Computed values

[MACE-MPA-0 (machine-learned potential)] Sc2N (I4_1/amd) (remark: without LO-TO splitting): highest phonon wavenumber at q = 0 (without LO–TO splitting) = 443 cm^-1
[PET-OMat-S (machine-learned potential)] Zr5Tl (P-62m) (remark: without LO-TO splitting): highest phonon wavenumber at q = 0 (without LO–TO splitting) = 177 cm^-1
[r2SCAN+U] dicobalt diphosphate (P2_1/c) (remark: without LO-TO splitting): highest phonon wavenumber at q = 0 (without LO–TO splitting) = 1195 cm^-1
[PBEsol] K2PdH6 (Fm-3m) (remark: without LO-TO splitting): highest phonon wavenumber at q = 0 (without LO–TO splitting) = 1954 cm^-1
[rVV10] C32H34N2O2Se2 (P-1) (remark: without LO-TO splitting): highest phonon wavenumber at q = 0 (without LO–TO splitting) = 3134 cm^-1
[r2SCAN] InGa5P3Sb3 (P3m1), ε_biax = -3% in the (11-20) plane, all other strains zero (remark: without LO-TO splitting): highest phonon wavenumber at q = 0 (without LO–TO splitting) = 384 cm^-1
[MACE-MPA-0+D3(BJ) (machine-learned potential)] GeF4 (I-43m) (remark: without LO-TO splitting): highest phonon wavenumber at q = 0 (without LO–TO splitting) = 688 cm^-1
[r2SCAN+U] SrFeIrO5 (P-1) (remark: without LO-TO splitting): highest phonon wavenumber at q = 0 (without LO–TO splitting) = 750 cm^-1
[r2SCAN] La3Si2C2 (I4/mmm) (remark: without LO-TO splitting): highest phonon wavenumber at q = 0 (without LO–TO splitting) = 776 cm^-1
[MACE-MPA-0 (machine-learned potential)] Mg2Hg2SSe3 (P3m1) (remark: without LO-TO splitting): highest phonon wavenumber at q = 0 (without LO–TO splitting) = 329 cm^-1
[r2SCAN] BaCa2Ge3O9 (P-1) (remark: without LO-TO splitting): highest phonon wavenumber at q = 0 (without LO–TO splitting) = 856 cm^-1
[PBEsol] Ta3Cr (P4/mmm) (remark: without LO-TO splitting): highest phonon wavenumber at q = 0 (without LO–TO splitting) = 258 cm^-1
[r2SCAN] strontium nitride bromide (R-3m) (remark: without LO-TO splitting): highest phonon wavenumber at q = 0 (without LO–TO splitting) = 378 cm^-1
[LDA] SrBi2S4 (R-3m) (remark: without LO-TO splitting): highest phonon wavenumber at q = 0 (without LO–TO splitting) = 274 cm^-1
[Stillinger-Weber (force field)] CdHgZn2S4 (I-42m) (remark: without LO-TO splitting): highest phonon wavenumber at q = 0 (without LO–TO splitting) = 445 cm^-1
[PBEsol] V3Ta2NbC6 (P4mm) (remark: without LO-TO splitting): highest phonon wavenumber at q = 0 (without LO–TO splitting) = 748 cm^-1
[r2SCAN] brannerite-type copper(II) metavanadate (C2/m) (remark: without LO-TO splitting): highest phonon wavenumber at q = 0 (without LO–TO splitting) = 937 cm^-1
[PET-MAD-S 1.6+D3(BJ) (machine-learned potential)] Ba3As2S8 (P-3m1) (remark: without LO-TO splitting): highest phonon wavenumber at q = 0 (without LO–TO splitting) = 454 cm^-1
[MACE-MPA-0 (machine-learned potential)] Cu2ZnGeTe4 (I-42m) (remark: without LO-TO splitting): highest phonon wavenumber at q = 0 (without LO–TO splitting) = 199 cm^-1
[PBEsol] Ti2MnAu9 (P4/mmm) (remark: without LO-TO splitting): highest phonon wavenumber at q = 0 (without LO–TO splitting) = 195 cm^-1
[vdW-DF2] O1-NiO2 (P-3m1), -0.8% uniaxial strain along [1-100] (remark: doubtful: it relaxed to a cell whose proportions differ from the given one's by over 8%; without LO-TO splitting): highest phonon wavenumber at q = 0 (without LO–TO splitting) = 598 cm^-1
[r2SCAN+U] Mg6CoO8 (Fm-3m) (remark: without LO-TO splitting): highest phonon wavenumber at q = 0 (without LO–TO splitting) = 591 cm^-1
[r2SCAN] Cr4GeS8 (F-43m) (remark: without LO-TO splitting): highest phonon wavenumber at q = 0 (without LO–TO splitting) = 395 cm^-1
[r2SCAN] K2VO2(PO4) (P2_1/c) (remark: without LO-TO splitting): highest phonon wavenumber at q = 0 (without LO–TO splitting) = 1201 cm^-1